First-principles data

r2SCAN predicts that RuGa3 (space group P42/mnm, #136) has a phonon free energy Fph(50 K) of 31 meV/atom, a phonon free energy Fph(100 K) of 27 meV/atom, a phonon free energy Fph(200 K) of 8 meV/atom, a phonon free energy Fph(298 K) of -21 meV/atom, a phonon free energy Fph(600 K) of -155 meV/atom and a phonon free energy Fph(1000 K) of -392 meV/atom.
r2SCAN gives Nb5Si3 (space group I4/mcm) a phonon free energy Fph(50 K) of 47 meV/atom, a phonon free energy Fph(100 K) of 45 meV/atom, a phonon free energy Fph(200 K) of 34 meV/atom, a phonon free energy Fph(298 K) of 14 meV/atom, a phonon free energy Fph(600 K) of -88 meV/atom and a phonon free energy Fph(1000 K) of -282 meV/atom.
r2SCAN predicts that Ag2FeSnS4 (space group I-42m) has a phonon free energy Fph(50 K) of 32 meV/atom, a phonon free energy Fph(100 K) of 26 meV/atom, a phonon free energy Fph(200 K) of 4 meV/atom, a phonon free energy Fph(298 K) of -29 meV/atom, a phonon free energy Fph(600 K) of -171 meV/atom and a phonon free energy Fph(1000 K) of -419 meV/atom.
r2SCAN predicts that Ba5Y8Zn4O21 (space group I4/m, #87) has a phonon free energy Fph(50 K) of 51 meV/atom, a phonon free energy Fph(100 K) of 49 meV/atom, a phonon free energy Fph(200 K) of 38 meV/atom, a phonon free energy Fph(298 K) of 17 meV/atom, a phonon free energy Fph(600 K) of -85 meV/atom and a phonon free energy Fph(1000 K) of -278 meV/atom.
r2SCAN predicts that LaRhP (space group I41md, #109) has a phonon free energy Fph(50 K) of 29 meV/atom, a phonon free energy Fph(100 K) of 24 meV/atom, a phonon free energy Fph(200 K) of 2 meV/atom, a phonon free energy Fph(298 K) of -30 meV/atom, a phonon free energy Fph(600 K) of -173 meV/atom and a phonon free energy Fph(1000 K) of -422 meV/atom.
r²SCAN+U predicts that CaNiP4O12 (space group C2/c, #15) has a phonon free energy Fph(50 K) of 97 meV/atom, a phonon free energy Fph(100 K) of 95 meV/atom, a phonon free energy Fph(200 K) of 88 meV/atom, a phonon free energy Fph(298 K) of 75 meV/atom, a phonon free energy Fph(600 K) of 3 meV/atom and a phonon free energy Fph(1000 K) of -143 meV/atom.
r2SCAN gives SrVO3Cl (space group Pnma) a phonon free energy Fph(50 K) of 61 meV/atom, a phonon free energy Fph(100 K) of 58 meV/atom, a phonon free energy Fph(200 K) of 45 meV/atom, a phonon free energy Fph(298 K) of 24 meV/atom, a phonon free energy Fph(600 K) of -77 meV/atom and a phonon free energy Fph(1000 K) of -267 meV/atom.
r2SCAN predicts that La3PtO7 (space group Cmcm, #63) has a phonon free energy Fph(50 K) of 53 meV/atom, a phonon free energy Fph(100 K) of 51 meV/atom, a phonon free energy Fph(200 K) of 38 meV/atom, a phonon free energy Fph(298 K) of 17 meV/atom, a phonon free energy Fph(600 K) of -87 meV/atom and a phonon free energy Fph(1000 K) of -280 meV/atom.
r²SCAN+rVV10 gives Cs2BaThS4 (space group P2/m, #10) a phonon free energy Fph(50 K) of 24 meV/atom, a phonon free energy Fph(100 K) of 17 meV/atom, a phonon free energy Fph(200 K) of -8 meV/atom, a phonon free energy Fph(298 K) of -45 meV/atom, a phonon free energy Fph(600 K) of -203 meV/atom and a phonon free energy Fph(1000 K) of -471 meV/atom.
r2SCAN predicts that Ba3MgNb2O9 (space group P-3m1, #164) has a phonon free energy Fph(50 K) of 58 meV/atom, a phonon free energy Fph(100 K) of 56 meV/atom, a phonon free energy Fph(200 K) of 45 meV/atom, a phonon free energy Fph(298 K) of 25 meV/atom, a phonon free energy Fph(600 K) of -72 meV/atom and a phonon free energy Fph(1000 K) of -257 meV/atom.
r2SCAN gives LaNiBi (space group F-43m) a phonon free energy Fph(50 K) of 18 meV/atom, a phonon free energy Fph(100 K) of 11 meV/atom, a phonon free energy Fph(200 K) of -17 meV/atom, a phonon free energy Fph(298 K) of -57 meV/atom, a phonon free energy Fph(600 K) of -224 meV/atom and a phonon free energy Fph(1000 K) of -507 meV/atom.
r2SCAN predicts that CuAl2Cr3Se8 (space group R3m, #160) has a phonon free energy Fph(50 K) of 35 meV/atom, a phonon free energy Fph(100 K) of 32 meV/atom, a phonon free energy Fph(200 K) of 15 meV/atom, a phonon free energy Fph(298 K) of -12 meV/atom, a phonon free energy Fph(600 K) of -137 meV/atom and a phonon free energy Fph(1000 K) of -362 meV/atom.
r2SCAN gives MnFeB2 (space group Amm2) a phonon free energy Fph(50 K) of 79 meV/atom, a phonon free energy Fph(100 K) of 78 meV/atom, a phonon free energy Fph(200 K) of 73 meV/atom, a phonon free energy Fph(298 K) of 62 meV/atom, a phonon free energy Fph(600 K) of -7 meV/atom and a phonon free energy Fph(1000 K) of -152 meV/atom.
r2SCAN predicts that Er2Be2GeO7 (space group P-421m, #113) has a phonon free energy Fph(50 K) of 83 meV/atom, a phonon free energy Fph(100 K) of 82 meV/atom, a phonon free energy Fph(200 K) of 75 meV/atom, a phonon free energy Fph(298 K) of 61 meV/atom, a phonon free energy Fph(600 K) of -14 meV/atom and a phonon free energy Fph(1000 K) of -166 meV/atom.
r²SCAN+rVV10 gives CuZn2GaTe4 (space group I-42m, #121) a phonon free energy Fph(50 K) of 23 meV/atom, a phonon free energy Fph(100 K) of 17 meV/atom, a phonon free energy Fph(200 K) of -8 meV/atom, a phonon free energy Fph(298 K) of -44 meV/atom, a phonon free energy Fph(600 K) of -199 meV/atom and a phonon free energy Fph(1000 K) of -465 meV/atom.
r²SCAN+rVV10 gives CsCdAuS2 (space group Cmme) a phonon free energy Fph(50 K) of 23 meV/atom, a phonon free energy Fph(100 K) of 15 meV/atom, a phonon free energy Fph(200 K) of -14 meV/atom, a phonon free energy Fph(298 K) of -55 meV/atom, a phonon free energy Fph(600 K) of -222 meV/atom and a phonon free energy Fph(1000 K) of -504 meV/atom.